Computed values

| formula | space group | case | experimental value | functional | remark | result |
|---|---|---|---|---|---|---|
| Pb4AsI5 | P-1 | neutral Pb vacancy (next to 1 As and 5 I), 30-atom cell, from the pure elements | - | HSE06 | doubtful: it includes the strain energy of another functional's geometry | E_form 2.48 eV |
| Al4CO4 (aluminum tetraoxycarbide) | Cmc2_1 | +2.25% uniaxial strain along [001], other dimensions held | - | HSE06 | - | lowest q = 0 optical phonon frequency ν_opt (minus sign if imaginary) 160.7 cm-1 |
| tetragonal Fe2B | I4/mcm | Sb substituting for Fe, 1 in 16 | - | HSE06 | doubtful: the cell isn't fully relaxed | ΔE_sub 3.06 eV |
| Fe3O4 (ferrosoferric oxide) | Amm2 | point defect Al(Fe) (site 1 of 2), 1 in 18 | - | PBEsol | doubtful: the cell isn't fully relaxed | density of states N(E) averaged over approximately EF ± 0.4 eV 0.510 states/eV per atom; near-EF spin polarization -7.79 %; total magnetization of the cell 5.005 μ_B; maximum local spin moment 3.525 μ_B |
| Ag2Hg7I6P8 | C2/m | - | - | r2SCAN+rVV10 shifted to the HSE06 gap | - | computed optical absorption onset relative to Eg 0.27 eV; photon energy at which the direct absorption coefficient reaches 10 μm⁻¹ 1.85 eV; limiting efficiency of a 0.5-micrometre-thick solar cell based on the direct absorption spectrum 25.0 % |
| Tl2InAlTe4 | P4/nbm | temperature: 300 | - | Boltzmann equation in r2SCAN+rVV10 | - | directionally averaged lattice thermal conductivity κL at 300 K from the r2SCAN phonon BTE 0.38 W/mK; r2SCAN BTE phonon thermal conductivity κph in the direction of poorest heat conduction at 300 K 0.23 W/mK; ratio of κL in the most conductive direction to that in the least conductive at 300 K (Boltzmann transport, r²SCAN) 2.93; ⟨Γ/ω⟩ (phonon BTE, r2SCAN, 300 K) 7.52 %; Wigner coherence term as a fraction of the total lattice thermal conductivity at 300 K (r2SCAN, Boltzmann transport) 21.64 % |
| Ti5Ge3 | P63/mcm | spin-orbit: if heavy | resistivity = 163.9 μΩ cm (298 K) | phonons alone in r2SCAN, at 300 K | - | ρph(300 K) 56.16 μΩ cm; electron MFP at 300 K 4.4 nm |
| Cu2SnTi | P4/mmm | - | - | r2SCAN | - | per-atom electron population of the occupied Cu(3d) states 9.7; barycentre of the filled part of the Cu 3d band referenced to the Fermi energy -3.10 eV; per-atom electron population of the occupied Ti(3d) states 3.1; barycentre of the filled part of the Ti 3d band referenced to the Fermi energy -1.62 eV; per-atom electron population of the occupied Sn(5s) states 1.5; barycentre of the filled part of the Sn 5s band referenced to the Fermi energy -7.97 eV |
| Rb2LaScS4 | P2/m | - | - | mBEEF | - | mean atomic volume 28.0 A^3/atom |
| Al8Fe4Y | I4/mmm | - | - | r2SCAN | - | shear modulus 88.7 GPa; elastic modulus (E) 213 GPa; lateral contraction ratio ν 0.20; calculated density 4.62 g/cm³; bulk modulus of elasticity 118 GPa; universal anisotropy 0.27 |
| CuLaPdY | Amm2 | - | - | r2SCAN | - | density of states at the Fermi energy 0.82 per eV per atom |
| Hf2In2Ti3 | C2/m | - | - | r2SCAN | - | elastic stiffness constant C11 149 GPa; elastic stiffness constant C12 93.5 GPa; elastic stiffness constant C13 63.5 GPa; elastic stiffness constant C22 124 GPa; elastic stiffness constant C23 81.4 GPa; elastic stiffness constant C33 165 GPa |
| amorphous La2O3 | - | point defect N(i), mean over sites | - | HSE06 | this method missed its lab check; a learned potential made the glass; only 2 of 5 sites gave a value | unrelaxed charge transition level from E_VBM, +1 → 0 in the +1 geometry 3.88 eV; vertical charge transition level below the CBM, charge +1 to 0 0.81 eV |
| C3In3Ti | P6_3/mmc | - | - | HISS | doubtful: a missing or small moment may come from starting with too little spin, or none | density of states N(E) averaged over approximately EF ± 0.4 eV 0.320 states/eV per atom |
| Bi3TaO8 | P-1 | (-111) surface | - | r2SCAN | - | E_vac − E_VBM 6.33 eV |
| Rh5TiV2 | Pbam | - | - | r2SCAN | - | mean atomic volume 13.9 A^3/atom |
| CoCuZr2 | Fm-3m | - | - | r2SCAN | - | interband imaginary permittivity ε″ at 3 eV 13; interband imaginary permittivity ε″ at 5 eV 9.9 |
| Cl (chlorine) | Fmmm | at 2 GPa | - | LDA | - | lowest q = 0 optical phonon frequency ν_opt (minus sign if imaginary) 16.70 cm-1 |
| AlAsRu2 | P4/mmm | - | - | r2SCAN | - | 450 nm reflectance 58 %; 550 nm reflectance 51 %; 633 nm reflectance 49 %; 650 nm reflectance 49 % |
| FeMoNbO6 | P4_2nm | - | - | r2SCAN+U | - | magnetic moment per atom 0.00 μB/atom |
| S2Se4Zr3 | P3m1 | - | - | rVV10 | - | lowest q = 0 optical phonon frequency ν_opt (minus sign if imaginary) 21.81 cm-1 |
| amorphous Zn59In41 oxide | - | - | - | r2SCAN+rVV10 | a learned potential made the glass | mass density (ρ) 6.16 g/cm³ |
| CoGeO3 | C2/c | - | - | r2SCAN+U shifted to the HSE06 gap | - | refractive index n at 26° from [100] (λ = 589 nm) 1.94; refractive index nb at 589 nm 1.95; n at 589 nm along the indicatrix axis 37° from the crystallographic c axis 1.98 |
| Au4Si2Y3 | C2/m | - | - | r2SCAN | - | E_form -0.89 eV atom⁻¹ |
| AlGeS | R-3m | - | - | r2SCAN+rVV10 | - | E_exfol 15.3 meV/Å²; exfoliation energy E_exf 31 meV/atom; depth of the monolayer valence band maximum below the vacuum level 4.09 eV; monolayer electron affinity χ 3.38 eV |
| Ga2PtZn | Cmcm | - | - | r2SCAN | - | mean atomic volume 16.1 A^3/atom |
| BeGe2P2 | P2 | - | - | r2SCAN+rVV10 | - | E_form -0.24 eV atom⁻¹ |
| Mo2NbW3 (100) surface | Imma | - | - | r2SCAN | - | work function φ 4.61 eV |
| GeTe0.25Se0.75 | Pnma | randomly mixed alloy | - | HSE06 | - | computed Eg^dir 1.18 eV |
| AsBi2Y3 | I4/mmm | - | - | r2SCAN+rVV10 | - | worst-axis ρ0λ 92.9 ×10⁻¹⁶ Ω m² |
| BF5Mg | C2/c | - | - | r2SCAN+rVV10 | - | computed bandgap energy 8.46 eV |
| Cr0.5Ti1.5AlC | P6_3/mmc | randomly mixed alloy | - | r2SCAN | - | ΔE_mix 19.3 meV/atom; Ω (regular solution model) 0.206 eV per shared site; calculated density 4.32 g/cm³; deviation from Vegard's law, (V − V_Vegard)/V_Vegard -0.3 % |